Calculated properties

Crystal, Space group, Functional, Effective density of states in the valence band at 300 K [cm⁻³], Energy separation to the next valence band of the same spin [eV], ΔE to VB top of opposite spin [eV]
Na3Sr2EuBiP2, "Amm2, No. 38", r2SCAN+rVV10, 3.1e+20, 0.00, 0.76
RaAm(PO4)2, "C2/c, No. 15", DFT (r2SCAN), 6.9e+20, 0.00, 0.46